Calculated properties

According to r²SCAN, the PrOs₄B₄(130) surface (space group P4₂/n) has a specific surface energy of 2.34 J m⁻².
According to PET-OMAD-S+D3(BJ) (machine-learned potential), the Rb₂NaIrCl₆(11-20) surface (space group P-3m1) (10.5 Å thin film) has a specific surface energy of 0.33 J m⁻².
According to r²SCAN, the PrCoGa(101) surface (space group Pnma) (terminated by Pr over Ga) has a specific surface energy of 0.93 J m⁻².
At the r²SCAN level, the FeIr₄Al₂B(017) surface (space group Amm2) shows a specific surface energy of 1.83 J m⁻².
According to r²SCAN, the (0001) surface of LiCa2Ni2 (space group R-3m) has a specific surface energy of 0.32 J m⁻².
At the HSE06 level, the (100) surface of SrNi2ZnF8 (space group Cmmm) (10.2 Å film) shows a specific surface energy of 0.56 J m⁻².
According to r²SCAN, the Rh₂CrSn(001) surface (space group I4/mmm) (terminated by a half layer of CrSn over 2 Rh) has a specific surface energy of 2.23 J m⁻².
According to r²SCAN, the Mn₃Al₉Si(0001) surface (space group P6₃/mmc) has a specific surface energy of 1.49 J m⁻².
At the r²SCAN level, the (10-10) surface of In₃O₃(BO₃) (space group P6₃/m) shows a specific surface energy of 0.86 J m⁻².
According to r²SCAN, the KPt₂Sn(0001) surface (space group P6₃/mmc) has a specific surface energy of 0.39 J m⁻².
At the r²SCAN level, the Zr₄Pd₂N(311) surface (space group Fd-3m) shows a specific surface energy of 2.06 J m⁻².
According to r²SCAN, the HfCrB₄(20-23) surface (space group P6/mmm) has a specific surface energy of 2.90 J m⁻².